Simulation summary

Task: estimate the r2SCAN result for Au₈Nb (I4/mmm).
Answer: ΔE_hull 73 meV/atom, atomization energy per atom 3.74 eV/atom, N(E_F) 0.41 per eV per atom, unrenormalised electronic heat capacity coefficient 8.73 mJ/(mol K²), volumetric mass density 17.31 g/cm^3 and DFT+SOC formation energy 0.008 eV/atom

Q: What does r2SCAN give for PdPrSi (P2₁/c)?
A: The ΔE_hull is 0.0 meV/atom, the N(E_F) is 0.39 per eV per atom, the unrenormalised electronic heat capacity coefficient is 2.76 mJ/(mol K²) and the volumetric mass density is 7.23 g/cm^3.

Q: What does r2SCAN give for CuRh₃Y₂ (R-3m)?
A: The ΔE_hull is 24 meV/atom, the atomization energy per atom is 5.40 eV/atom, the N(E_F) is 0.76 per eV per atom, the unrenormalised electronic heat capacity coefficient is 10.68 mJ/(mol K²) and the volumetric mass density is 8.85 g/cm^3.

Task: estimate the r2SCAN result for Cs₄F₁₂KZn₃ (Im-3m).
Answer: ΔE_hull 12 meV/atom, atomization energy per atom 3.64 eV/atom, N(E_F) 0.28 per eV per atom, unrenormalised electronic heat capacity coefficient 13.0 mJ/(mol K²) and volumetric mass density 4.97 g/cm^3

Q: What does r2SCAN give for BiMg₂ (I4/mmm)?
A: The ΔE_hull is 53 meV/atom, the atomization energy per atom is 2.12 eV/atom, the N(E_F) is 0.21 per eV per atom, the unrenormalised electronic heat capacity coefficient is 1.50 mJ/(mol K²), the volumetric mass density is 5.69 g/cm^3 and the DFT+SOC formation energy is -0.195 eV/atom.

Task: estimate the r2SCAN result for CeNiGa (P-62m).
Answer: ΔE_hull 0.0 meV/atom, atomization energy per atom 4.42 eV/atom, N(E_F) 0.64 per eV per atom, unrenormalised electronic heat capacity coefficient 4.53 mJ/(mol K²) and volumetric mass density 8.29 g/cm^3

Task: estimate the r2SCAN result for Ga₂In₂La (I4/mmm).
Answer: ΔE_hull 53 meV/atom, atomization energy per atom 3.36 eV/atom, N(E_F) 0.40 per eV per atom, unrenormalised electronic heat capacity coefficient 4.75 mJ/(mol K²) and volumetric mass density 7.12 g/cm^3

Q: What does r2SCAN give for BiSi₂Zr₅ (I4/mcm)?
A: The ΔE_hull is 0.0 meV/atom, the atomization energy per atom is 5.78 eV/atom, the N(E_F) is 0.77 per eV per atom, the unrenormalised electronic heat capacity coefficient is 14.48 mJ/(mol K²), the volumetric mass density is 7.25 g/cm^3 and the DFT+SOC formation energy is -0.763 eV/atom.